First-principles data

PdAuNiSn2 [P3m1] by BLYP -> volume per atom 20.6 A^3/atom
RbKAgAs [Ama2] by r2SCAN+rVV10 -> formation energy relative to the convex hull 6 meV/atom, crystal binding energy relative to isolated atoms 2.46 eV per atom, density 4.17 g/cm³
bcc Na(100) on hexagonal WB2(10-12) by r2SCAN+rVV10 -> W_sep 1.45 J m⁻², shortest interatomic distance across the interface 2.54 Å, V_CPD -2.05 eV
Ba3Zn2Ga9 [Immm, No. 71] by r2SCAN meta-GGA -> bare Drude plasma energy 3.76 eV, minimum unscreened ħω_p over polarizations 3.07 eV, lowest plasmon energy 11.84 eV, plasmonic quality factor −ε_1/ε_2 at 633 nm 0.28, α_s (opaque sample) 35 %, daylight transmission at 10 nm thickness 19 %
PdPt2AgB [P4/mmm, No. 123] by r2SCAN meta-GGA -> interband imaginary permittivity ε″ at 0.5 eV 34, interband imaginary permittivity ε″ at 0.75 eV 41, interband imaginary permittivity ε″ at 1 eV 45, interband imaginary permittivity ε″ at 1.25 eV 45, interband imaginary permittivity ε″ at 1.5 eV 46, interband imaginary permittivity ε″ at 2 eV 26
Zn6S3Se2Te [P-4m2] by Stillinger-Weber (force field) -> compression modulus 89 GPa
VCo7 [Fm-3m, No. 225] by r2SCAN meta-GGA -> rigidity modulus 104 GPa, Young modulus 262 GPa, Poisson ratio 0.26, density 8.73 g/cm³, K 179 GPa, universal anisotropy factor A_U 1.5
Pt2SnSb [Pmma, No. 51] by r2SCAN meta-GGA -> bare Drude plasma energy 6.16 eV, minimum unscreened ħω_p over polarizations 5.82 eV, lowest plasmon energy 15.55 eV, plasmonic quality factor −ε_1/ε_2 at 633 nm 0.69, α_s (opaque sample) 32 %, daylight transmission at 10 nm thickness 28 %
Ti3Ru4Si [R-3m, No. 166] by r2SCAN meta-GGA -> bulk modulus divided by modulus of rigidity 1.86, longitudinal speed of sound 7.00 km/s, transverse speed of sound 3.92 km/s, mean sound velocity v_m 4.36 km/s, Debye temperature 540 K, κ_L,min 1.4 W/(m·K)
Ag3Zn2Ga3 [P-1, No. 2] by r2SCAN meta-GGA -> gallium 4p occupation number per atom 2.6, DOS-weighted average of E − E_F over occupied Ga 4p states -3.69 eV
AlV3O9 [C2/c, No. 15] by r2SCAN + SOC -> spin-splitting energy ΔE (VB) 0.00 meV, VB spin-splitting coefficient α 0.00 eV Å, magnitude of the conduction-band spin splitting 0.00 meV, spin-splitting parameter α of the conduction band 0.00 eV Å
CaYCu2Ge2 [P-3m1] by r2SCAN meta-GGA -> average QTAIM atomic volume of Ca 14.2 Å3, average QTAIM atomic volume of Y 15.6 Å3, average QTAIM atomic volume of Cu 18.4 Å3, average QTAIM atomic volume of Ge 26.5 Å3
NdPdSb [P63/mmc, No. 194] by r2SCAN meta-GGA -> interband imaginary permittivity ε″ at 0.5 eV 2.6, interband imaginary permittivity ε″ at 0.75 eV 1.7, interband imaginary permittivity ε″ at 1 eV 4.4, interband imaginary permittivity ε″ at 1.25 eV 39, interband imaginary permittivity ε″ at 1.5 eV 26, interband imaginary permittivity ε″ at 2 eV 19
C11H14Cl2N2Sn [P-1] by r2SCAN+rVV10 shifted to the HSE06 gap -> direct absorption onset at α = 1 μm⁻¹ 3.71 eV, calculated absorption onset relative to the band gap 0.14 eV, direct absorption onset at α = 10 μm⁻¹ 3.96 eV, linear absorption coefficient (direct transitions, 589 nm) 0.00 per μm, ideal solar cell efficiency for a 0.5 μm thick absorber with direct absorption only 0.5 %
K2TaVO6 [P4mm, No. 99] by r2SCAN meta-GGA -> average electron effective mass 0.55 m_0
NiMnTe3 [Cm, No. 8] by r2SCAN+rVV10 -> net spin moment 0.00 Bohr magnetons per atom
TlIn3F10 [Pmma, No. 51], free carriers (electrons) by HSE06 + SOC -> 600 K Seebeck coefficient when doped to 1e+18 carriers per cubic centimeter -623 μV K⁻¹, 600 K Seebeck coefficient when doped to 1e+19 carriers per cubic centimeter -425 μV K⁻¹, 600 K Seebeck coefficient when doped to 1e+20 carriers per cubic centimeter -232 μV K⁻¹, 600 K Seebeck coefficient when doped to 1e+21 carriers per cubic centimeter -65 μV K⁻¹
CaPd2Zn2 [I4/mmm, No. 139] by r2SCAN meta-GGA (remark: metallic, and in good metals electrons carry most of the heat) -> bulk modulus divided by modulus of rigidity 3.16, longitudinal speed of sound 4.28 km/s, transverse speed of sound 2.02 km/s, mean sound velocity v_m 2.27 km/s, Debye temperature 256 K, κ_L,min 0.66 W/(m·K)
BaZnCr2O8 [R-3, No. 148], hole-type charge carriers by HSE06 + SOC -> highest power factor normalised by the relaxation time at 300 K 24 ×10¹⁰ W/(m K² s), highest power factor normalised by the relaxation time at 600 K 30 ×10¹⁰ W/(m K² s), highest power factor normalised by the relaxation time at 900 K 29 ×10¹⁰ W/(m K² s)
Ba2Ge2Te5 [Pna21] by r2SCAN+rVV10 -> Te 5s-band center vs. VBM (occupied states) -10.43 eV, tellurium 5p occupation number per atom 4.7, Te 5p-band center vs. VBM (occupied states) -1.87 eV
C32H22CuN8O4S4 [P1, No. 1] by rVV10+SOC -> largest single-site spin moment (m_max) 0.328 μB, maximum absolute local orbital moment 0.014 μB
chalcopyrite CdSiAs2 [I-42d] by r2SCAN with HSE06 band edges -> p-type pinning energy E_pin(p) − E_VBM -0.35 eV, depth of the n-type pinning level below E_C 0.03 eV
GeS2 [P42/nmc], S vacancy by r2SCAN+rVV10 with HSE06 band edges -> unpaired-spin count for q = 0 0.00, unpaired-spin count for q = -1 1
BaRh2In5 [Immm, No. 71] by r2SCAN meta-GGA -> 11 component of the elastic stiffness tensor in Voigt notation 82.7 GPa, 12 component of the elastic stiffness tensor in Voigt notation 54.1 GPa, 13 component of the elastic stiffness tensor in Voigt notation 35.5 GPa, 22 component of the elastic stiffness tensor in Voigt notation 112 GPa, 23 component of the elastic stiffness tensor in Voigt notation 57.1 GPa, 33 component of the elastic stiffness tensor in Voigt notation 80.8 GPa